DFT results

BaFe2Si2 (space group I4/mmm)
functional: r2SCAN
mean Bader charge (Ba): 1.27 e
mean Bader charge (Fe): -0.09 e
mean Bader charge (Si): -0.55 e

V-Cr-Mn compound VCrMn2 (space group P4/mmm)
functional: r2SCAN
shear modulus: 85.1 GPa
Young's modulus: 197 GPa
Poisson ratio: 0.16
density: 6.39 g/cm³
hydrostatic bulk modulus: 95.5 GPa
universal anisotropy index: 0.01

SrWON2 (space group P1)
functional: r2SCAN
energy above hull: 13 meV/atom
cohesive energy: 6.03 eV/atom
density: 8.14 g/cm³
formation energy with spin-orbit coupling: -1.579 eV/atom

monoclinic ZrO2 (space group P21/c), Mg on Zr's site next to interstitial F
functional: r2SCAN
remark: Mg_Zr–F_i(-1) can rearrange into a lower defect; Mg_Zr–F_i can rearrange into a lower defect
transition level above valence band (-1/-3): 1.28 eV

chalcopyrite CuGaTe2, Cu_{i} center
functional: r2SCAN+rVV10 with HSE06 band edges
zero phonon line (hole capture at charge 0): 1.22 eV
relaxation energy (hole capture at charge 0): 0.28 eV
mean phonon energy (hole capture at charge 0): 14 meV
lower bound on the Huang Rhys factor (hole capture at charge 0): 20.0
classical barrier to nonradiative capture (hole capture at charge 0): 0.79 eV
emission peak if radiative (hole capture at charge 0): 0.94 eV

C20H42S2 (space group P-1)
functional: r2SCAN+rVV10 shifted to the HSE06 gap
refractive index at 589 nm (at 44° from c): 1.65
refractive index at 589 nm (at 35° from a): 1.66
refractive index at 589 nm (at 24° from b): 1.69

TaBr5 (tantalum bromide) (space group C2/m)
functional: r2SCAN+rVV10
energy above hull: 0.0 meV/atom
cohesive energy: 3.67 eV/atom
density: 5.22 g/cm³
formation energy with spin-orbit coupling: -1.047 eV/atom
expt.: TaBr5 (orthorhombic): density = 4.99 g/cm³ (directly measured density); TaBr5 (phase not stated): formation enthalpy = -598.3 kJ/mol (single crystal, 298 K)

La-Sc-Pd compound LaScPd4 (space group Cmcm)
functional: r2SCAN
quadrupole coupling size (Sc): 3.03 MHz
highest NQR line (Sc): 0.582 MHz